Simulation summary

PBEsol+DMFT predicts that BaSrCo4P8 (space group P4/mmm, #123) (+3% equibiaxial strain in (001)) has an electronic specific heat coefficient of 27.69 mJ/(mol K²).